Task: estimate the DFT-LDA result for AgIn2BiTe2 (space group I-4m2, No. 119).
Answer: unit cell volume 406.3 Å³, number of atoms in the cell 12 and volume per atom 33.86 Å³

Task: estimate the MACE-MPA-0 (machine-learned potential) result for HfZrGe2O8 (space group Amm2, No. 38).
Answer: unit cell volume 262.6 Å³, number of atoms in the cell 24 and volume per atom 10.94 Å³